## Rh₁₂Si₅ (I4/m)
r2SCAN results
convex hull distance ΔE_hull: 59 meV per atom
atomization energy per atom: 5.81 eV atom⁻¹
N(EF): 0.83 per eV per atom
unenhanced Sommerfeld coefficient γ: 33.1 mJ/(mol K²)
D_calc: 9.92 g/cm^3

## CaIrTeO6 (P-31c)
r2SCAN results
heat capacity at constant volume (50 K): 23.4 J/(mol K)
heat capacity at constant volume (100 K): 63.9 J/(mol K)
heat capacity at constant volume (200 K): 128.7 J/(mol K)
heat capacity at constant volume (298 K): 166.5 J/(mol K)
heat capacity at constant volume (600 K): 206.1 J/(mol K)
heat capacity at constant volume (1000 K): 217.8 J/(mol K)

## AlPS₄ (I-4)
PET-OMAD-S (machine-learned potential) results
lowest q = 0 optical phonon frequency ν_opt (minus sign if imaginary): 95.26 1/cm
αV/3 (300 K): 15.51 ×10⁻⁶ K⁻¹
Grüneisen γ(300 K): 0.695
heat capacity at constant pressure (300 K): 126.24 J/(mol K)
S(298.15 K): 152.28 J/(mol K)

## SrRhZn3 (P4/nmm)
r2SCAN results
convex hull distance ΔE_hull: 4 meV per atom
atomization energy per atom: 2.71 eV atom⁻¹
N(EF): 0.44 per eV per atom
unenhanced Sommerfeld coefficient γ: 5.20 mJ/(mol K²)
D_calc: 6.24 g/cm^3

## Sc₂Zr₃N₄ (P-3m1)
r2SCAN results
convex hull distance ΔE_hull: 36 meV per atom
atomization energy per atom: 6.77 eV atom⁻¹
N(EF): 0.22 per eV per atom
unenhanced Sommerfeld coefficient γ: 4.68 mJ/(mol K²)
D_calc: 5.89 g/cm^3

## Ni₆GaGe (P4/mmm)
r2SCAN results
convex hull distance ΔE_hull: 0.0 meV per atom
atomization energy per atom: 4.59 eV atom⁻¹
N(EF): 0.63 per eV per atom
unenhanced Sommerfeld coefficient γ: 11.76 mJ/(mol K²)
D_calc: 9.28 g/cm^3

## TiWN (I41md), (110) surface, 4.5 Å film
PBEsol+DMFT results
electronic heat capacity coefficient: 8.232 mJ/(mol K²)

## Hf₄TiAl₃ (Fmmm)
PBEsol+DMFT results
electronic heat capacity coefficient: 27.552 mJ/(mol K²)

## V₃Si₂O₈ (Pc)
r²SCAN+U results
50 K vibrational entropy: 4 J/(mol K)
100 K vibrational entropy: 26 J/(mol K)
200 K vibrational entropy: 100 J/(mol K)
298 K vibrational entropy: 174 J/(mol K)
600 K vibrational entropy: 354 J/(mol K)
1000 K vibrational entropy: 506 J/(mol K)

## Zn3Ga2Se6 (R3)
r2SCAN results
heat capacity at constant volume (50 K): 92 J/(mol K)
heat capacity at constant volume (100 K): 182 J/(mol K)
heat capacity at constant volume (200 K): 243 J/(mol K)
heat capacity at constant volume (298 K): 260 J/(mol K)
heat capacity at constant volume (600 K): 271 J/(mol K)
heat capacity at constant volume (1000 K): 273 J/(mol K)

## Ti₆NbVCo₈ (I4/mmm)
PBEsol+DMFT results
electronic heat capacity coefficient: 95.23 mJ/(mol K²)

## Tl₃Cr₂PuS₆ (C2/m)
r2SCAN results
convex hull distance ΔE_hull: 52 meV per atom
atomization energy per atom: 3.88 eV atom⁻¹
N(EF): 0.14 per eV per atom
unenhanced Sommerfeld coefficient γ: 3.8 mJ/(mol K²)
D_calc: 7.03 g/cm^3
energy of formation including the spin-orbit interaction: -0.997 eV atom⁻¹

## Au₂Al in which copper replaces 6 of 16 gold atoms
r2SCAN results
relative formation volume: -3.58 %
ΔHf: -0.296 eV/atom
energy relative to competing phases: -0.0029 eV/atom

## Ag2InSe3 (Fdd2)
r²SCAN+rVV10 results
convex hull distance ΔE_hull: 70 meV per atom
atomization energy per atom: 3.15 eV atom⁻¹
N(EF): 0.46 per eV per atom
unenhanced Sommerfeld coefficient γ: 6.54 mJ/(mol K²)
D_calc: 5.86 g/cm^3

## Ag₂SbCl₈ (C2/m)
r²SCAN+rVV10 results
convex hull distance ΔE_hull: 79 meV per atom
atomization energy per atom: 2.51 eV atom⁻¹
N(EF): 0.15 per eV per atom
unenhanced Sommerfeld coefficient γ: 3.8 mJ/(mol K²)
D_calc: 3.60 g/cm^3
energy of formation including the spin-orbit interaction: -0.719 eV atom⁻¹

## kesterite Cu₂ZnSnS₄
r2SCAN results
50 K vibrational entropy: 30.4 J/(mol K)
100 K vibrational entropy: 87.2 J/(mol K)
200 K vibrational entropy: 184.0 J/(mol K)
298 K vibrational entropy: 253.6 J/(mol K)
600 K vibrational entropy: 386.4 J/(mol K)
1000 K vibrational entropy: 486.4 J/(mol K)

## NiPt₆Cu₅ (P2/m)
r2SCAN results
convex hull distance ΔE_hull: 26 meV per atom
atomization energy per atom: 5.00 eV atom⁻¹
N(EF): 0.66 per eV per atom
unenhanced Sommerfeld coefficient γ: 18.7 mJ/(mol K²)
D_calc: 15.95 g/cm^3
energy of formation including the spin-orbit interaction: -0.136 eV atom⁻¹

## Mg₂Pt (I4/mcm)
r²SCAN, harmonic results
ω_upper/ω_lower of the lowest phonon gap (r2SCAN, 1 if none): 1.07
r2SCAN zero-point vibrational energy: 34.0 meV per atom
vibrational contribution to the entropy at 298 K using the r²SCAN functional: 96.6 J/(mol K)

## SrAu₂As₄ (Fddd)
r²SCAN+rVV10 results
convex hull distance ΔE_hull: 44 meV per atom
atomization energy per atom: 3.53 eV atom⁻¹
N(EF): 0.02 per eV per atom
unenhanced Sommerfeld coefficient γ: 0.42 mJ/(mol K²)
D_calc: 7.64 g/cm^3
energy of formation including the spin-orbit interaction: -0.410 eV atom⁻¹

## Ti₂CrAl (P4/mmm)
r2SCAN results
convex hull distance ΔE_hull: 54 meV per atom
atomization energy per atom: 4.33 eV atom⁻¹
N(EF): 0.39 per eV per atom
unenhanced Sommerfeld coefficient γ: 3.68 mJ/(mol K²)
D_calc: 4.80 g/cm^3

## NiGaGe (R-3m)
r2SCAN results
convex hull distance ΔE_hull: 40 meV per atom
atomization energy per atom: 4.05 eV atom⁻¹
N(EF): 0.32 per eV per atom
unenhanced Sommerfeld coefficient γ: 2.28 mJ/(mol K²)
D_calc: 7.49 g/cm^3

## Ti₃AlC₄ (Pm-3m)
r²SCAN, harmonic results
ω_upper/ω_lower of the lowest phonon gap (r2SCAN, 1 if none): 1
r2SCAN zero-point vibrational energy: 78.6 meV per atom
vibrational contribution to the entropy at 298 K using the r²SCAN functional: 108.8 J/(mol K)

## CaRhTeO₆ (P312)
r2SCAN results
heat capacity at constant volume (50 K): 20.7 J/(mol K)
heat capacity at constant volume (100 K): 62.1 J/(mol K)
heat capacity at constant volume (200 K): 126.9 J/(mol K)
heat capacity at constant volume (298 K): 165.6 J/(mol K)
heat capacity at constant volume (600 K): 206.1 J/(mol K)
heat capacity at constant volume (1000 K): 217.8 J/(mol K)

## VSe₂ (Pnma)
PBEsol+DMFT results
electronic heat capacity coefficient: 17.436 mJ/(mol K²)